1. caesium trifluoromethoxide (P21/c): DD-r²SCANH calculated largest gap near EF 11.32 eV, calculated energy of the lowest unoccupied state relative to the highest occupied state 11.32 eV
2. RhIn6Sb2 (P-62m): r²SCAN+rVV10 free-carrier plasma energy without interband screening 4.71 eV, smallest principal value of unscreened ħω_p 4.58 eV, lowest plasmon excitation energy 12.51 eV, plasmonic quality factor −ε1/ε2 at 633 nm 0.53, total solar absorptance of an opaque surface 29 %, luminous transmittance of a 10 nm thick film 15 %
3. PdAuSb4 (P21/c): r²SCAN compression modulus 87 GPa
4. Zn0.75Mg0.25S0.0625Te0.9375/InAs heterojunction, pseudomorphic on InAs(110): HSE06 with spin–orbit coupling valence band offset ΔEv (positive if lower in InAs) -0.301 eV, calculated bandgap of Zn0.75Mg0.25S0.0625Te0.9375 2.108 eV, calculated bandgap of InAs 0.300 eV
5. Cs2TlBiTe3 (P213), temperature: 300: Boltzmann equation in PET-MAD, on a structure that the potential relaxed and DFT didn't off-diagonal fraction κOD/κL at 300 K (phonon Boltzmann transport, MLFF) 37.57 %, four-phonon scattering rate normalized to the total rate for heat-carrying phonons at 300 K (BTE with MLP force constants) 13.2 %, phonon mean-free-path at a normalised accumulated thermal conductivity of 0.5 at 300 K (Peierls–Boltzmann equation, ML interatomic potential) 6.5 nm, MLIP lattice thermal conductivity in the a direction at 300 K from the phonon BTE 0.25 W m-1 K-1, lattice thermal conductivity along the b axis at 300 K from the Boltzmann transport equation with a machine-learning potential 0.25 W m-1 K-1, lattice contribution to the c-axis thermal conductivity at 300 K from Boltzmann transport theory with a machine learning potential (MLP) 0.25 W m-1 K-1
6. RbZnBe3F9 (P-6c2): r²SCAN (remark: signs depend on the cell's orientation) purely electronic Pockels coefficient r22 -0.08 pm/V
7. K2SeO3 (P-3m1): G0W0+BSE EB of the lowest-lying direct exciton 2.263 eV, lowest bright exciton energy 5.835 eV, 589 nm refractive index with excitonic contributions included 1.644
8. TiAg3Au6 (P21/m): r²SCAN electronic density of states at the Fermi level N(EF) 0.34 per eV per atom